Ba1 Ca2 Y1 (P4/mmm) / DFT (r2SCAN) / energy above hull: 115 meV/atom / cohesive energy: 2.47 eV/atom / density: 2.85 g/cm³
C2H16B9N (P21) / r2SCAN+rVV10 / energy above hull: 172 meV/atom / cohesive energy: 4.16 eV/atom / density: 1.05 g/cm³